First-principles data

## Ta$_2$Ti$_2$CN$_3$ (Pm)
PBEsol+DMFT results
electronic heat capacity coefficient γ: 17.184 mJ/(mol K²)

## ZrNbMoP$_3$ (R3)
PBEsol+DMFT results
electronic heat capacity coefficient γ: 2.562 mJ/(mol K²)

## Nb$_3$Co$_2$Cu (P$\bar{3}$m1)
PBEsol+DMFT results
electronic heat capacity coefficient γ: 14.598 mJ/(mol K²)

## HfNbZn$_2$ (Fm$\bar{3}$m)
PBEsol+DMFT results
electronic heat capacity coefficient γ: 14.576 mJ/(mol K²)

## Ta$_3$Mo (C2/m)
PBEsol+DMFT results
electronic heat capacity coefficient γ: 9.588 mJ/(mol K²)

## CrRh12Zn3 (P4/mmm)
PBEsol+DMFT results
electronic heat capacity coefficient γ: 56.22 mJ/(mol K²)

## Co$_4$NiAl$_3$ (P4mm)
PBEsol+DMFT results
electronic heat capacity coefficient γ: 158.32 mJ/(mol K²)

## VMnIrCo (Pmmm)
PBEsol+DMFT results
electronic heat capacity coefficient γ: 25.400 mJ/(mol K²)

## Pd$_6$AuLi (P4/mmm)
PBEsol+DMFT results
electronic heat capacity coefficient γ: 22.864 mJ/(mol K²)

## ZrTiTe2 (P-6m2), 2 + 2 superlattice
PBEsol+DMFT results
electronic heat capacity coefficient γ: 1.872 mJ/(mol K²)

## Sr2CuO4 (I4/mmm)
PBEsol+DMFT results
electronic heat capacity coefficient γ: 2.023 mJ/(mol K²)

## CrV$_2$C (Cmcm)
PBEsol+DMFT results
electronic heat capacity coefficient γ: 7.016 mJ/(mol K²)

## Fe2CuPdTe8 (C2/m)
PBEsol+DMFT results
electronic heat capacity coefficient γ: 34.97 mJ/(mol K²)

## Y$_2$PdAg (P4/mmm), (110)-plane biaxial strain: +2%
PBEsol+DMFT results
electronic heat capacity coefficient γ: 8.128 mJ/(mol K²)

## Mo$_2$CoNi (I4/mmm)
PBEsol+DMFT results
electronic heat capacity coefficient γ: 11.940 mJ/(mol K²)

## HfNb$_2$Si$_2$ (P4/mbm)
PBEsol+DMFT results
electronic heat capacity coefficient γ: 2.510 mJ/(mol K²)

## Fe$_2$CrCSn (P4/mmm), +3% axial strain along [001] at fixed cross-section
PBEsol+DMFT results
electronic heat capacity coefficient γ: 109.20 mJ/(mol K²)

## Hf$_2$PdIn (P4/mmm)
PBEsol+DMFT results
electronic heat capacity coefficient γ: 6.672 mJ/(mol K²)

## NbB$_{12}$ (Fm$\bar{3}$m)
PBEsol+DMFT results
electronic heat capacity coefficient γ: 4.41 mJ/(mol K²)

## Ni$_2$Cu$_3$Au$_3$ (P2/m), in the unit cell of Pt$_2$Cu$_3$Au$_3$
PBEsol+DMFT results
electronic heat capacity coefficient γ: 25.000 mJ/(mol K²)

## ordered ScTi$_3$As$_{0.5}$P$_{1.5}$ (Amm2)
PBEsol+DMFT results
electronic heat capacity coefficient γ: 15.312 mJ/(mol K²)

## VRuPtAu (Pmmm), (100)-plane biaxial strain: +3%
PBEsol+DMFT results
electronic heat capacity coefficient γ: 19.184 mJ/(mol K²)

## Ba2PdO2F2 (I4/mmm)
PBEsol+DMFT results
electronic heat capacity coefficient γ: 1.939 mJ/(mol K²)

## Ti$_2$WAl$_2$ (C2/m)
PBEsol+DMFT results
electronic heat capacity coefficient γ: 10.735 mJ/(mol K²)

## YFeIn (C2/m), under an applied pressure of 2 GPa
PBEsol+DMFT results
electronic heat capacity coefficient γ: 14.751 mJ/(mol K²)

## Sr$_2$NbO$_4$ (I4/mmm)
PBEsol+DMFT results
electronic heat capacity coefficient γ: 13.160 mJ/(mol K²)

## Ir5Ni (Pm)
PBEsol+DMFT results
electronic heat capacity coefficient γ: 20.058 mJ/(mol K²)

## YCuO$_3$ (R$\bar{3}$c), (0001)-plane biaxial strain: -0.8%
PBEsol+DMFT results
electronic heat capacity coefficient γ: 4.040 mJ/(mol K²)

## Ti$_4$Cu$_5$Ag (Cmmm)
PBEsol+DMFT results
electronic heat capacity coefficient γ: 42.34 mJ/(mol K²)

## Ti$_4$HfC$_4$ (I4/m)
PBEsol+DMFT results
electronic heat capacity coefficient γ: 5.598 mJ/(mol K²)

## SnVS$_3$Se (Pm)
PBEsol+DMFT results
electronic heat capacity coefficient γ: 26.172 mJ/(mol K²)

## LaNi$_3$Si (P4mm)
PBEsol+DMFT results
electronic heat capacity coefficient γ: 11.405 mJ/(mol K²)